Crystal  Space group  Method  Average Bader charge of Ca [e]  Average Bader charge of Sn [e]
Sn2Ca5  Ibam  r²SCAN  1.11  -2.77